BaLaCuRuO6 in I-4 by r²SCAN+U → heat of formation -2.25 eV atom⁻¹
CuAu-ordered GaAlAs2 by HSEsol → heat of formation -0.52 eV atom⁻¹